Q: What does PBEsol give for Ta3Nb3W4Mo4 intermetallic in Cmmm?
A: The density of states within about 0.4 eV of the Fermi energy is 0.622 states/eV per atom.

Q: What does N12 give for Sc2Ni8ZnAu intermetallic in P-4m2?
A: The density of states within about 0.4 eV of the Fermi energy is 0.864 states/eV per atom.

Q: What does optB86b-vdW give for Mg2OsRuO8 in P2?
A: The density of states within about 0.4 eV of the Fermi energy is 0.501 states/eV per atom, the spin polarization around the Fermi energy is 0.14 % and the largest atomic spin magnetic moment is 1.260 μB.

Task: estimate the r2SCAN+D3(BJ) result for a W_Ta center in Ta2PdS6 (tantalum palladium sulfide) in C2/m (sublattice concentration 1/6).
Answer: density of states within about 0.4 eV of the Fermi energy 0.156 states/eV per atom

Task: estimate the PBEsol result for a C_i (q = 0) center in C1 Ge2 Si1 in Pm (24-atom host supercell).
Answer: density of states within about 0.4 eV of the Fermi energy 0.156 states/eV per atom

Task: estimate the HSE06 result for an Au_Ni center in Ta2NiAl3 intermetallic in R-3m (sublattice concentration 1/4).
Answer: density of states within about 0.4 eV of the Fermi energy 0.335 states/eV per atom

Q: What does LDA give for Na substituting for Sr in SrAuIn2Ge in I4mm (1 in 5)?
A: The density of states within about 0.4 eV of the Fermi energy is 0.277 states/eV per atom.

Q: What does r2SCAN+D3(BJ) give for As1 Sb1 in Imm2 (remark: doubtful)?
A: The density of states within about 0.4 eV of the Fermi energy is 0.108 states/eV per atom.

Task: estimate the HSE06 result for Ta3W5 intermetallic in R32.
Answer: density of states within about 0.4 eV of the Fermi energy 0.568 states/eV per atom

Task: estimate the PBEsol result for NiAg2Cu4 intermetallic in Cm.
Answer: density of states within about 0.4 eV of the Fermi energy 0.450 states/eV per atom

Q: What does r2SCAN give for Sc substituting for Y in YIrGa in Pnma (1 in 8)?
A: The density of states within about 0.4 eV of the Fermi energy is 0.551 states/eV per atom.

Task: estimate the PBEsol result for Ti3MoC2N2 in C2.
Answer: density of states within about 0.4 eV of the Fermi energy 0.376 states/eV per atom